Simulation summary

[r2SCAN] YSc2Cu4Ge4 (Immm, #71): CIELAB lightness = 76, a* (CIELAB colour) = 0.00, CIE 1976 b* coordinate = 0.00, CIELAB chroma C* = 0.00
[r²SCAN+rVV10] film of LaPt2 (111) on Ag (111): work of separation W_sep = 2.21 J/m2, minimum interfacial distance = 2.80 Å, Φ(LaPt2) − Φ(Ag) = -1.11 eV
[HSE06] Sr2ZnO3 (Pnma), Zn vacancy (remark: further charges may be stable): transition level ε(2+/0) measured from the VBM = 0.64 eV, transition level ε(2+/0) measured down from the CBM = 3.65 eV, transition level ε(0/2−) measured from the VBM = 1.10 eV, transition level ε(0/2−) measured down from the CBM = 3.20 eV
[PBE0] NaBeSb (P4/nmm, #129), at the lattice parameters of NaBeAs: calculated min. direct gap = 1.987 eV
[MGGAC] BaIrO2 (Cmcm, #63), under biaxial strain of +1% in the (010) plane: calculated electronic band gap = 0.0 eV
[r2SCAN] Rb4Sr3UO8 (R-3m, #166): average Bader volume per Rb atom = 25.2 Å³, average Bader volume per Sr atom = 17.5 Å³, average Bader volume per U atom = 14.6 Å³, average Bader volume per O atom = 17.0 Å³
[r²SCAN+rVV10] C16H8S3 (Pmn21): ΔE_f = 0.1 eV/atom
[r²SCAN+rVV10] Tl2PaPu2S6 (C2/m, #12): m_e* along b = 46 m_e
[r2SCAN] Sc2Ni8P (Amm2, #38): orbital-resolved DOS at E_F for Sc 3d (eV⁻¹ per Sc atom) = 0.37, orbital-resolved DOS at E_F for Ni 3d (eV⁻¹ per Ni atom) = 0.70, orbital-resolved DOS at E_F for P 3p (eV⁻¹ per P atom) = 0.32
[r2SCAN] Ti2Ni9Si (P4/mmm, #123): ħω_p = 1.91 eV, r.m.s. Fermi speed = 3.11 ×10⁵ m/s, ρλ = 42.7 ×10⁻¹⁶ Ω m², ω_p,min = 1.23 eV, maximum Drude plasma frequency = 2.18 eV, product of resistivity and electron mean free path along the most favourable axis = 32.8 ×10⁻¹⁶ Ω m²
[HSE06] Ba2ScO3F (P4/nmm): lowest q = 0 optical phonon frequency ν_opt (minus sign if imaginary) = 46.74 cm^-1
[HSE06] Hg3TeI4 (I-4m2, #119): calculated electronic band gap = 1.4 eV
[r2SCAN] ordered Hf0.5Ti0.5Ni2Al (P-6m2, #187): principal component of the electric field gradient at the hafnium site = -17.6 ×10²¹ V/m², η_Q(Hf) = 0.00, magnitude of C_Q(Hf) = 1435 MHz, frequency of the uppermost Hf NQR line = 307 MHz, principal component of the electric field gradient at the titanium site = -4.66 ×10²¹ V/m², η_Q(Ti) = 0.00
[HSE06] HgPb3STe3 (R3m, #160): calculated min. direct gap = 1.369 eV
[r2SCAN] LaNiCu2Zn (Imm2): real relative permittivity (n² − k²) at 633 nm = -6.7, imaginary part of the relative permittivity at 633 nm = 18
[r2SCAN] YAg4Al8 (I4/mmm): ħω_p = 4.50 eV, r.m.s. Fermi speed = 7.17 ×10⁵ m/s, ρλ = 18.5 ×10⁻¹⁶ Ω m², ω_p,min = 4.38 eV, maximum Drude plasma frequency = 4.74 eV, product of resistivity and electron mean free path along the most favourable axis = 17.0 ×10⁻¹⁶ Ω m²
[HSE06+SOC] hafnium diphosphide (Pnma, #62), CB electrons: Seebeck coefficient α for a doping density of 1e+18/cm³ at 300 K = 1 μV/K, Seebeck coefficient α for a doping density of 1e+19/cm³ at 300 K = 1 μV/K, Seebeck coefficient α for a doping density of 1e+20/cm³ at 300 K = 0 μV/K, Seebeck coefficient α for a doping density of 1e+21/cm³ at 300 K = -6 μV/K
[HSE06] Ti4AlC2O (P-6m2, #187): N(E) within ~0.2 eV of E_F = 0.264 states/eV per atom, Hill shear modulus = 146.4 GPa, VRH-averaged elastic modulus E = 348.2 GPa, C11 = 404.2 GPa, C12 = 77.91 GPa, C13 = 85.26 GPa
[r2SCAN] MoMnPt6 (P4/mmm, #123): largest local moment = 4.22 μ_B, magnetic polarization J = 0.55 T, absolute spin polarisation at the Fermi level = 24 %, energetic preference for ferromagnetism over the lowest-lying alternative ordering = 11 meV per magnetic atom
[r²SCAN+D3(BJ)] silicon carbide (Cmmm, #65), P = 9 GPa: longest C bond length in the first coordination shell = 1.363 Å, relative change in volume ΔV/V_0 = -7.273 %
[r²SCAN+rVV10] Nb3Ge5As (C2), (20-1) surface: surface energy = 1.5 J/m2
[r²SCAN+U] Y3CrO6 (R-3, #148), absolute temperature 600 K: phonon frequency below which 50% of the heat is carried for a grain size of 100 nm = 79 cm^-1, phonon frequency below which 90% of the heat is carried for a grain size of 100 nm = 203 cm^-1
[r2SCAN] SrSc2Si3O10 (P21/m), at 600 K: Λ_median of heat-carrying phonons = 16 nm, κ-weighted median phonon speed = 3.3 km/s, median τ of heat-carrying phonons = 4.8 ps
[r2SCAN] LaCoIn (Pnma, #62): net magnetic moment μ = 0.0 μB per atom
[r²SCAN+rVV10] MoSeS3Cl (P-1, #2): band center ε_3p − E_VBM of occupied Cl states = -1.63 eV
[r²SCAN+rVV10] Ba3SiS5 (I4/mcm, #140): elastic tensor component C11 = 69.2 GPa, elastic tensor component C12 = 26.1 GPa, elastic tensor component C13 = 37.3 GPa, elastic tensor component C33 = 79.4 GPa, elastic tensor component C44 = 38.3 GPa, elastic tensor component C66 = 27.6 GPa
[r2SCAN] Y3Cu2 (P4/mbm, #127): Im ε_inter at ħω = 3 eV = 9.3, Im ε_inter at ħω = 5 eV = 5.3
[r²SCAN+rVV10 shifted to the HSE06 gap] BaSmCuTeSe2 (Cmcm) (remark: 4f levels left out): calculated onset–gap separation (E_onset − E_gap) = 0.81 eV, direct optical absorption onset E_onset at 10 μm⁻¹ = 3.25 eV, coefficient of direct absorption for 589 nm light = 0.46 per μm, ideal solar cell efficiency η (thickness L = 0.5 μm, direct absorption) = 13.1 %
[r²SCAN+rVV10] C4H6AgN3O3S (P-1, #2): N 2p orbital occupancy per atom = 2.8, band center ε_2p − E_VBM of occupied N states = -5.70 eV, H 1s orbital occupancy per atom = 0.6, band center ε_1s − E_VBM of occupied H states = -5.03 eV, S 3p orbital occupancy per atom = 3.7, band center ε_3p − E_VBM of occupied S states = -4.09 eV
[HSE06] Sr5Bi2O2 (P4/mmm, #123), Ba on the Sr site (12-fold site), 1/20 substitution: calculated largest gap near E_F = 1.135 eV, calculated ε(lowest unoccupied) − ε(highest occupied) = 1.135 eV
[r2SCAN] SrPdZn2 (R3m, #160): electronic DOS at the Fermi energy = 0.47 per eV per atom
[r²SCAN+rVV10] TlCuSe(001) slab (P4/nmm, #129), outermost layer Tl, subsurface Se: surface energy = 0.2 J/m2